First-principles data

| Compound | Symmetry | Method | Result |
|---|---|---|---|
| GeSi₂ | P3m1 | LDA | volume of the unit cell 121.4 Å³; number of atoms in the cell 6; volume per atom 20.24 Å³ |
| TiIrF5 | P-1 | r2SCAN+U | volume of the unit cell 807.0 Å³; number of formula units Z 8; volume per atom 14.41 Å³ |
| C₁₈H₁₈O₅ | C2 | r2SCAN+rVV10 | volume of the unit cell 720.8 Å³; number of formula units Z 2 |
| Na₃Sn₂ClF₆ | R-3c | optB88-vdW | volume of the unit cell (hexagonal axes) 1233 Å³; number of formula units Z 6 |
| HfGeSi4P8 | I-4 | GGA-PBEsol | volume of the unit cell (Z = 2) 506.5 Å³ |
| PtPb₄ | P4/nbm | SevenNet-0 (machine-learned potential) | volume of the unit cell (Z = 2) 287.3 Å³ |
| L12 PtCu₃ | - | rVV10 | volume of the unit cell (4 atoms) 53.00 Å³ |
| Pb₆Sn₂Se₃Te₅ | Amm2 | GGA-PBEsol | volume of the unit cell 990.3 Å³; number of formula units Z 2 |